Simulation summary

compound	symmetry	functional	reflectance at 450 nm [%]	reflectance at 550 nm [%]	reflectance at 633 nm [%]	reflectance at 650 nm [%]
HfZr3CN3	Pm-3m	DFT-r2SCAN	12	80	85	86
Ca3Pt2Ag	Cmmm	DFT-r2SCAN	52	66	72	73
PtAu$_{2}$Sn$_{8}$	C2/m, #12	DFT-r2SCAN	76	76	77	77
PrPdSn	P-62m, #189	DFT-r2SCAN	48	48	50	52
Sr$_{2}$InGe	Amm2, #38	DFT-r2SCAN	46	43	46	46
Hf$_{2}$ZrIr$_{2}$In$_{3}$	Amm2, #38	DFT-r2SCAN	53	58	57	57
CaNiCuGa$_{2}$	I-4m2, #119	DFT-r2SCAN	56	58	51	52
LaYInGa	P4mm	DFT-r2SCAN	60	62	61	61
V5Ru4Rh	P4/mmm	DFT-r2SCAN	60	56	60	60
Pt$_{2}$InGa	P2$_{1}$/m, #11	DFT-r2SCAN	51	52	54	54
V$_{5}$Ru$_{2}$	C2/m, #12	DFT-r2SCAN	61	59	60	60
Rh$_{3}$H$_{8}$	Pm-3m, #221	DFT-r2SCAN	42	51	57	62
CrTeSe	P3m1, #156	r2SCAN+rVV10	44	37	28	29